DFT results

| compound | symmetry | system | functional | remark | result | measured |
|---|---|---|---|---|---|---|
| Cr2P5O16 | P2/c, no. 13 | - | r2SCAN+U | - | P–O nearest-neighbor distance 1.49 Å; Cr–O nearest-neighbor distance 1.89 Å | - |
| WNi3In2 | P4/mmm | - | GGA-PBEsol | - | lowest zone-center optical phonon frequency (negative if imaginary) 80.19 cm-1 | - |
| BaSi2O5 | C2/c | N on O's site, site 8f at 0.24 0.44 0.78 | r2SCAN with HSE06 band edges | - | zero-phonon line energy E_ZPL for capture of an electron by the defect with charge 0 3.93 eV; Franck–Condon relaxation energy on electron trapping by the 0 charge state 1.46 eV; mean phonon energy of the q → q − 1 electron-capture transition with q = 0 86 meV; S (Huang–Rhys, lower bound) for e⁻ capture at q = 0 17.0; PL peak position for radiative electron capture by the 0 charge state 2.47 eV | - |
| ordered HgTe0.2S0.8 | P3m1, no. 156 | - | r2SCAN+rVV10 | - | mean atomic volume 27.3 A^3/atom | - |
| hexagonal Zr2N2S(0001) on top of tetragonal BaHCl(001) | - | - | r2SCAN+rVV10 with HSE06 band edges | - | valence band discontinuity ΔEv (positive if higher in Zr2N2S) 1.04 eV; conduction band discontinuity ΔEc (positive if higher in Zr2N2S) -1.96 eV | - |
| Au2SiO3 | P21/m, no. 11 | - | rev-vdW-DF2 | - | electron band mass 1.07 m₀ | - |
| (NH4)2VOF4 | Pna21 | - | r2SCAN+U+rVV10 shifted to the HSE06 gap | - | RI at 589 nm (along a) 1.59; nb(589 nm) 1.56; refractive index at 589 nm for light polarized along c 1.61 | - |
| Hf4As8O27 | P1 | - | r²SCAN | - | EST (electron) 1.59 eV; self-trapped electron level depth 3.05 eV; energy gain from electron self-localization on a metal or metalloid atom 1.59 eV | - |
| K2Li2HfS4 | C2/m, no. 12 | - | GGA-PBEsol | - | K0 40 GPa | - |
| Co5RhO8 | R-3m, no. 166 | at a temperature of 600 K | r2SCAN+U | - | median mean free path Λ of thermal energy carriers 77 nm; thermal-conductivity-weighted median phonon group velocity 3.8 km/s; median phonon lifetime (heat-carrying modes) 17 ps | - |
| L12 TaIr3 | Pm-3m | at 2 GPa | LDA | - | average DOS within approximately ±0.2 eV of the Fermi level 0.356 states/eV per atom; average electron speed at the Fermi level 6.312 10⁵ m/s | - |
| Ca3In2Ga3 | Cmcm | - | r²SCAN | - | Re εr at 633 nm wavelength 0.60; imaginary permittivity ε″ at 633 nm 27 | - |
| CaPtIn2(1 7 0) surface | Cmcm, no. 63 | - | r²SCAN | - | electron work function 3.41 eV | - |
| V6Sn2C | P-62m, no. 189 | - | r²SCAN | - | 2p-projected electron count per C site in the occupied bands 3.4; C 2p-band center vs. EF (occupied states) -4.73 eV | - |
| V7Cu | I4/mmm | - | HSE | - | average DOS within approximately ±0.2 eV of the Fermi level 0.848 states/eV per atom | - |
| YAlS3 | Pnma, no. 62 | - | HSE | - | calculated VBM–CBM gap 2.97 eV | - |
| ordered Cd0.2Hg0.4Zn0.4Se | I-4m2, no. 119 | - | Stillinger-Weber (force field) | - | lowest zone-center optical phonon frequency (negative if imaginary) 40.36 cm-1 | - |
| LaPtAl6 | P4/mmm, no. 123 | - | r²SCAN | - | shear modulus μ 57.1 GPa; Young's modulus (Y) 143 GPa; Poisson coefficient 0.25; calculated density 5.27 g/cm^3; B 96.0 GPa; elastic anisotropy index Aᵁ 0.16 | - |
| ScCoNiIn | F-43m, no. 216 | - | r²SCAN | - | volume dependence of the magnetic moment, ∂ln m/∂ln V 0.96; B 122 GPa | - |
| Na2AuBi(1 0 0) surface | Cmcm, no. 63 | terminated by Na over AuBi | r2SCAN+rVV10 | - | azimuthally averaged tensile surface stress 0.3 N/m | - |
| chalcopyrite AgInS2 | I-42d | (102) surface | r²SCAN | - | surface energy per unit area 0.49 J/m2 | - |
| Zn5OS4 | I-4, no. 82 | carriers: holes | full matrix elements in PBEsol, on HSE06's bands | - | μp (full-matrix-element calculation) 29 cm2/V·s | - |
| Lu2Si2O7 | P43212, no. 96 | - | r²SCAN | - | phonon free energy Fph(50 K) 84 meV per atom; phonon free energy Fph(100 K) 82 meV per atom; phonon free energy Fph(200 K) 75 meV per atom; phonon free energy Fph(298 K) 60 meV per atom; phonon free energy Fph(600 K) -16 meV per atom; phonon free energy Fph(1000 K) -170 meV per atom | - |
| Ti3ZnC | Pm-3m, no. 221 | - | HSE | - | lowest zone-center optical phonon frequency (negative if imaginary) 169.5 cm-1 | - |
| Zn2InGa6 | C2/m | - | r²SCAN | - | 3d-projected electron count per Zn site in the occupied bands 9.9; Zn 3d-band center vs. EF (occupied states) -7.75 eV; 5s-projected electron count per In site in the occupied bands 1.4; In 5s-band center vs. EF (occupied states) -4.29 eV; 5p-projected electron count per In site in the occupied bands 1.6; In 5p-band center vs. EF (occupied states) -4.13 eV | - |
| Cs3LaBi2Se6 | C2/m | - | r2SCAN+rVV10 | - | hull distance 0.0 meV per atom; cohesive energy Ec 3.64 eV per atom; calculated density 5.77 g/cm^3; formation energy per atom including spin-orbit coupling -1.263 eV per atom | - |
| Gd3TaO7 | Cmcm, no. 63 | - | r²SCAN | - | calculated density 8.53 g/cm^3; decomposition energy (negative if stable) 14 meV per atom; cohesive energy Ec 7.25 eV per atom | - |
| HgS | P42/mnm, no. 136 | - | AM05 | - | calculated VBM–CBM gap 0.00 eV | HgS (P3121): band gap 2.1 eV (red form) |
| CaMgAsI | R-3m | - | r2SCAN+rVV10 shifted to the HSE06 gap | - | refractive index in the long-wavelength limit 2.37; ion-clamped dielectric constant 5.61; optical constant n at 589 nm 2.54; long-wavelength birefringence 0.014; 589 nm birefringence 0.033; direct absorption edge (α = 1 μm⁻¹) 3.44 eV | - |
| MoFeP | Pnma | - | r²SCAN | - | K0 284 GPa | - |
| AgAu3In8 | Pm-3m, no. 221 | - | LDA | - | K0 76 GPa | - |
| InTi/a-HfSiO4 gate stack | - | - | r²SCAN | a learned potential made the glass | Φm of the separated electrode 3.97 eV; unrelaxed Wad 0.760 J/m2 | - |